Calculated properties

We ran MACE-MPA-0 (machine-learned potential) on GaAg2 (P-62m) and found that its cell volume V is 156.1 Å³ and its number of formula units Z is 3.
We ran MACE-MPA-0 (machine-learned potential) on BiMnCa2O6 (C2/m) and found that its conventional cell volume (20 atoms) is 261.9 Å³ and its volume per atom is 13.09 Å³.
When NaInTe2O6 (Pbca) is calculated with PBE, the volume of the conventional unit cell is 1263 Å³ and the number of formula units Z is 8.
When Ga12ZrSc3 (P4/mmm) is calculated with r²SCAN, the cell volume V is 271.0 Å³ and the number of formula units Z is 1.
When BaN4 (P4_2/mnm) is calculated with r²SCAN, the conventional cell volume is 382.0 Å³ and the number of atoms in the cell is 20.
When La2Co (C2/m) is calculated with r²SCAN, the unit cell volume is 343.0 Å³, the number of formula units Z is 4 and the volume per atom is 28.58 Å³.
When Pd2IrTh (P4/mmm) is calculated with r²SCAN, the unit-cell volume (Z = 1) is 72.40 Å³ and the volume per atom is 18.10 Å³.
We ran PET-OMat-S (machine-learned potential) on WTaCr2N4 (P3) and found that its cell volume is 275.7 Å³, its number of formula units Z is 3 and its volume per atom is 11.49 Å³.
When ordered Si0.5Ge0.5 (C2/m) is calculated with HSE06, the volume of the unit cell is 342.4 Å³, the number of atoms in the cell is 16 and the volume per atom is 21.40 Å³.
When thortveitite-type Y2Si2O7 is calculated with HSE06, the unit cell volume (22 atoms) is 286.0 Å³.
We ran r2SCAN+rVV10 on CrCd3Hg8Te12 (P1) and found that its volume of the conventional unit cell is 821.3 Å³ and its number of formula units Z is 1.
When Ru3W (P6_3/mmc) is calculated with WC, the unit cell volume (8 atoms) is 111.6 Å³.
When In2Cu2NiPdZr2 (P-4m2) is calculated with r2SCAN+rVV10, the conventional cell volume (8 atoms) is 130.2 Å³.
When NbHfSrBaO6 (Pmmm) is calculated with SevenNet-0 (machine-learned potential), the cell volume (10 atoms) is 142.6 Å³ and the volume per atom is 14.26 Å³.
We ran PBEsol on Ga4BP4Sb (R3m) and found that its unit-cell volume (hexagonal axes) is 594.2 Å³ and its number of formula units Z is 3.
We ran TM on A15 V3Ge (Pm-3n) and found that its conventional cell volume is 105.6 Å³, its number of formula units Z is 2 and its volume per atom is 13.20 Å³.
We ran r²SCAN on Ga3V5 (I4/mcm) and found that its conventional cell volume is 451.5 Å³, its number of atoms in the cell is 32 and its volume per atom is 14.11 Å³.
When Zn2CdMgSe4 (P3m1) is calculated with PBEsol, the unit cell volume is 197.5 Å³ and the number of formula units Z is 1.
When Bi2Ba2OSe4 (P2_1/m) is calculated with r²SCAN, the unit cell volume is 531.5 Å³ and the number of atoms in the cell is 18.
We ran r²SCAN on α′-CoFe and found that its unit cell volume is 22.83 Å³ and its number of formula units Z is 1.
We ran r2SCAN-L on tetragonal Ta5Si3 and found that its unit-cell volume (32 atoms) is 508.2 Å³.
When NaBiS2 (P4/mmm) is calculated with SevenNet-l3i5 (machine-learned potential), the unit-cell volume (4 atoms) is 93.24 Å³.
We ran TM on PbAgCs2F6 (Fm-3m) and found that its conventional cell volume (Z = 4) is 773.3 Å³.
When SnGaNaP2 (R3m) is calculated with r2SCAN+rVV10, the conventional cell volume (hexagonal axes) is 349.6 Å³, the number of atoms in the cell is 15 and the volume per atom is 23.31 Å³.